Computed values

With r²SCAN, against HSE06's band edges, we obtain for a Zr-for-Ta substitution ($\mathrm{Zr_{Ta}}$) in monoclinic TaAgCa$_{2}$O$_{6}$ in P2$_{1}$/m a donor CTL below the CB minimum of 0.91 eV, an acceptor transition level relative to the valence band maximum of 1.00 eV and a depth of the deepest CTL from the closest band edge of 0.76 eV. With r²SCAN+rVV10 shifted to the HSE06 gap, we obtain for monoclinic In$_{2}$Se$_{5}$ in Cc a refractive index n$_{b}$ at 589 nm of 3.22, a n (E ∥ a, λ = 589 nm) of 3.23 and an index of refraction at 589 nm for light polarized perpendicular to the ab-plane of 3.35. With PBEsol, we obtain for orthorhombic AlZnZr$_{2}$ in Pmmm a lowest optical-branch frequency at the BZ center (negative for an imaginary mode) of 123.2 cm-1. With r2SCAN, we obtain for SrNi2In5 in Immm a hyperbolic window width of 0.00 eV and an average interband ε₂ between 800 and 2500 nm of 40. Calculations on rhombohedral Ga$_{5}$N$_{2}$P$_{2}$Sb in R3m with SevenNet-0 (machine-learned potential) yield a G$_{Hill}$ of 15.53 GPa, a polycrystalline Young's modulus (Hill) of 42.91 GPa, a c$_{11}$ of 83.07 GPa, a c$_{12}$ of 52.88 GPa, a c$_{13}$ of 45.85 GPa and a c$_{33}$ of 89.06 GPa. With r²SCAN+rVV10, we obtain for cubic Fe$_{2}$Ta in Fd$\bar{3}$m an electronic DOS in a window of about ±0.2 eV centered on the Fermi energy of 0.973 states/eV per atom, a spin polarization near the Fermi level of 35.19 % and a maximum atom-resolved spin moment of 2.340 Bohr magnetons. With r2SCAN, we obtain for triclinic MoW$_{3}$V$_{3}$ in P$\bar{1}$ a formation enthalpy of -0.09 eV per atom. Calculations on C12H8O2 in P21/c with r²SCAN+rVV10 shifted to the HSE06 gap yield a calculated absorption onset relative to the band gap of 0.29 eV, a direct optical absorption onset E$_{onset}$ at 10 μm⁻¹ of 2.00 eV and an ideal PCE at 0.5 μm absorber thickness (direct transitions only) of 21.6 %. With r2SCAN, we obtain for SrGaAl in P4/nmm a Drude plasma energy ħΩ_p of 2.60 eV, a root mean square (RMS) electron velocity on the Fermi surface of 5.88 ×10⁵ m/s, a ρλ of 47.1 ×10⁻¹⁶ Ω m², an ω$_{p}$,min of 1.05 eV, a Drude plasma energy (maximum over directions) of 3.10 eV and a best-axis ρλ of 34.4 ×10⁻¹⁶ Ω m². With r2SCAN, we obtain for Fe3Co in C2/m a mean net atomic charge of Fe from Bader analysis of 0.06 e and a mean net atomic charge of Co from Bader analysis of -0.19 e. Calculations on triclinic C$_{22}$H$_{30}$Cl$_{4}$N$_{8}$Pd in P$\bar{1}$ with r²SCAN+rVV10 yield a calculated direct band gap of 2.29 eV. Calculations on monoclinic Zn$_{2}$MgCa$_{3}$N$_{2}$P$_{2}$ in Pm with LDA (remark: doubtful: it includes the strain energy of another functional's geometry) yield a formation enthalpy of -0.91 eV per atom. Calculations on rhombohedral ordered Ta$_{0.5}$Nb$_{1.5}$O$_{3}$ in R$\bar{3}$ with HSE06 yield an average volume per atom of 13.6 Å3/atom. Calculations on C migration by the interstitial mechanism in Y3Al5O12 (garnet, charge -2) with RPA+ on r²SCAN's orbitals (remark: this method missed its lab check) yield a 3D migration barrier of 1.41 eV. Calculations on La2Ir2Ge2C in C2/m with r2SCAN yield a per-atom electron population of the occupied Ge(4s) states of 1.4, a band center ε_4s − E$_{F}$ of occupied Ge states of -9.13 eV, a per-atom electron population of the occupied Ge(4p) states of 2.8, a band center ε_4p − E$_{F}$ of occupied Ge states of -3.34 eV, a per-atom electron population of the occupied C(2p) states of 3.0 and a band center ε_2p − E$_{F}$ of occupied C states of -5.07 eV. With r2SCAN, we obtain for tetragonal Ga$_{2}$Co$_{3}$Ti in P4/mmm a reflectance at 450 nm of 51 %, a reflectance at 550 nm of 50 %, a reflectance at 633 nm of 49 % and a reflectance at 650 nm of 49 %. Calculations on a neutral missing Co atom ($\mathrm{v_{Co}}$) in orthorhombic CoRu$_{3}$NbTi$_{3}$ in Amm2 (32 atoms per supercell, pure elements as reference) with PBEsol yield a ΔE$_{f}$ of 1.44 eV. With r2SCAN, we obtain for monoclinic SnGaPtCa in C2/m a total DOS at the Fermi energy calculated with SOC of 0.29 per eV per atom. Calculations on trigonal AlInAg$_{2}$O$_{4}$ in P$\bar{3}$m1 with r2SCAN yield a highest longitudinal-optic (LO) polar mode frequency of 740 cm-1. Calculations on tetragonal Ir$_{2}$SrSi$_{2}$ in P4/nmm with PBEsol yield a lowest optical-branch frequency at the BZ center (negative for an imaginary mode) of 70.31 cm-1. Calculations on Tl2AgMnBr6 in C2/m with r²SCAN+U+rVV10 yield an electric field gradient V$_{zz}$ at Tl of -3.93 ×10²¹ V/m², an EFG asymmetry parameter η at the Tl site of 0.19, an electric field gradient V$_{zz}$ at Ag of -0.59 ×10²¹ V/m² and an EFG asymmetry parameter η at the Ag site of 0.08. Calculations on tetragonal Al$_{4}$GaCu$_{3}$Sr$_{2}$ in P$\bar{4}$m2 with r2SCAN yield an electric field gradient V$_{zz}$ at Sr of 2.47 ×10²¹ V/m², an EFG asymmetry parameter η at the Sr site of 0.63, a magnitude of the Sr quadrupole coupling constant of 18.2 MHz, a Sr NQR frequency ν$_{NQR}$ (highest line) of 2.94 MHz, an electric field gradient V$_{zz}$ at Ga of -4.46 ×10²¹ V/m² and an EFG asymmetry parameter η at the Ga site of 0.00. With LDA, we obtain for MgTiO3 in R32 (R32 order with 12% unlike pairs) a calculated electronic band gap of 0.99 eV. As measured, MgTiO3 (geikielite, R-3) has a band gap of 3.7 eV. With r2SCAN, we obtain for AuSi2Sb3 in Cc a density of 6.08 g/cm^3, an energy relative to competing phases of 163 meV per atom, an E$_{coh}$ per atom of 3.27 eV per atom and a total DOS at the Fermi energy of 0.08 per eV per atom. With HSE06, we obtain for orthorhombic K$_{8}$Sb$_{2}$Se in Immm a calculated electronic band gap of 1.13 eV. With r2SCAN, we obtain for Y$_{0.45}$Si$_{0.37}$Mg$_{0.18}$O$_{1.59}$ glass (remark: a learned potential made the glass) a ΔE$_{form}$ of -3.349 eV per atom. With HSE06, we obtain for η-Sn$_{4}$Au in Ccce an electronic DOS in a window of about ±0.2 eV centered on the Fermi energy of 0.385 states/eV per atom. Calculations on a (10$\bar{1}$0)-oriented hexagonal PdScP surface in P$\bar{6}$2m (t$_{film}$ = 11.3 Å) with HISS yield an electron work function of 2.65 eV. With r²SCAN+U, we obtain for SrFeP2O7 in P21/c (at 600 K) a phonon frequency at 50% of cumulative κ$_{lat}$ (grain size 100 nm) of 58 cm-1 and a phonon frequency at 90% of cumulative κ$_{lat}$ (grain size 100 nm) of 191 cm-1. Calculations on monoclinic ordered Sc$_{0.25}$Ga$_{0.75}$N in Cm with r2SCAN yield a total magnetic moment per atom of 0.00 μB per atom. With r2SCAN, we obtain for tetragonal ordered Sr$_{4}$As$_{0.5}$P$_{2.5}$ in I$\bar{4}$ an electronic DOS in a window of about ±0.4 eV centered on the Fermi energy of 0.861 states/eV per atom. Calculations on electrons in triclinic C$_{18}$H$_{26}$K$_{2}$N$_{2}$O$_{4}$S$_{4}$ in P$\bar{1}$ with r²SCAN with spin–orbit coupling yield a (PF/τ)_max (300 K) of 6.8 ×10¹⁰ W/(m K² s), a (PF/τ)_max (600 K) of 6.6 ×10¹⁰ W/(m K² s) and a (PF/τ)_max (900 K) of 6.4 ×10¹⁰ W/(m K² s).